Task: estimate the r²SCAN result for HfZrN (space group P3m1).
Answer: magnetic moment 0.21 μB/formula unit

Task: estimate the optB86b-vdW result for CaBiO$_2$Br (space group I4mm).
Answer: magnetic moment per formula unit 0.00 μB

Q: What does r2SCAN+rVV10 give for CsCuCl$_2$ (space group Cmcm)?
A: The magnetic moment is 0.00 μB/formula unit.

Task: estimate the HSE06 result for Ca$_4$CoCuAg$_2$N$_2$ (space group I4/mmm) (remark: another spin order may be lower).
Answer: magnetic moment 1.61 μB/formula unit

Q: What does r2SCAN+rVV10 give for In$_4$As$_3$Se (space group I$\bar{4}$2m)?
A: The net magnetic moment is 0.00 μB/formula unit.

Q: What does r²SCAN give for AsTe$_3$ (space group R$\bar{3}$m)?
A: The magnetic moment per formula unit is 0.00 μB.

Task: estimate the HSE06 result for hexagonal Nd3CuSnSe7 (space group P63, #173) (remark: 4f moments left out).
Answer: net magnetic moment 0.00 μB per formula unit

Task: estimate the r²SCAN result for ThCo$_2$Si$_2$ (space group I4/mmm).
Answer: total magnetic moment 1.44 μB per formula unit

Task: estimate the r2SCAN+rVV10 result for BaCO3 (space group R3m).
Answer: total spin moment per formula unit 0.00 μB

Task: estimate the PBE result for NaGdMnF$_6$ (space group P3).
Answer: magnetic moment 0.00 μB/formula unit

Task: estimate the r2SCAN+rVV10 result for BaNi2Ge2 (space group I4/mmm).
Answer: magnetic moment 0.00 μB per formula unit

Q: What does r²SCAN give for Na$_3$AlTi$_2$O$_6$ (space group C2/m) (remark: the magnetic order is undecided)?
A: The total magnetic moment per formula unit is 2.00 μB.

Task: estimate the r²SCAN result for TiFe$_4$Ir (space group F$\bar{4}$3m).
Answer: total spin moment per formula unit 10.17 μB

Task: estimate the r²SCAN result for cubic RuPtBe2 (space group Fm-3m, #225).
Answer: magnetic moment 0.00 μB/formula unit

Task: estimate the r²SCAN result for LiZn12 (space group I4/mmm).
Answer: total spin moment 0.00 μB per formula unit

Q: What does PBE give for Li4YNiSi3 (space group P4/nmm)?
A: The total magnetic moment per formula unit is 0.00 μB.

Q: What does r2SCAN+rVV10 give for Cs2TeI4 (space group P4/mmm)?
A: The total magnetic moment per formula unit is 0.00 μB.

Q: What does r²SCAN give for Li$_2$SrO$_2$ (space group P$\bar{3}$m1)?
A: The magnetic moment is 0.00 μB per formula unit.

Q: What does PBE0 give for CsPbF3 (space group R3c)?
A: The total magnetic moment is 0.00 μB/formula unit.

Q: What does r²SCAN give for Ra$_2$SrPuO$_6$ (space group P2$_1$/c)?
A: The magnetic moment is 0.00 μB/formula unit.

Q: What does r²SCAN give for YIr$_4$B$_4$ (space group P4$_2$/n)?
A: The net moment is 0.00 μB/formula unit.

Task: estimate the r2SCAN+rVV10 result for Tl2Cd5Te8 (space group I-4m2).
Answer: net magnetic moment per formula unit 0.00 μB

Task: estimate the PBE result for LuFe$_{10}$P$_2$ (space group P4/nmm) (remark: another spin order may be lower).
Answer: total magnetic moment per formula unit 19.67 μB

Q: What does r2SCAN+D4 give for BiHgO$_2$I (space group P2$_1$/m)?
A: The magnetic moment per formula unit is 0.00 μB.

Task: estimate the PBE result for rock-salt HoAs (remark: not the ground state).
Answer: net moment 3.85 μB per formula unit

Task: estimate the optB88-vdW result for Co2NiAg (space group Pmm2) (remark: another spin order may be lower).
Answer: total magnetic moment 3.82 μB per formula unit

Task: estimate the MGGAC result for Sc$_3$CoCu$_2$ (space group P4/mmm) (remark: other calculations of this phase find no net moment).
Answer: net magnetic moment 0.51 μB per formula unit

Q: What does HSE06 give for ZnMn2O4 (space group I41/amd)?
A: The net moment per formula unit is 0.00 μB.

Task: estimate the r²SCAN result for Ra$_4$Ni$_3$CoS$_8$ (space group Amm2).
Answer: total spin moment per formula unit 0.00 μB

Task: estimate the r²SCAN result for CaZn$_{10}$In (space group I4$_1$/amd).
Answer: magnetic moment 0.00 μB per formula unit

Q: What does HSE06 give for Mn$_2$SiMoC$_4$ (space group P3m1) (remark: another spin order may be lower)?
A: The net moment is 6.73 μB per formula unit.

Q: What does r²SCAN give for LaAu$_2$Zn$_4$ (space group P4$_2$/mnm)?
A: The magnetic moment is 0.00 μB/formula unit.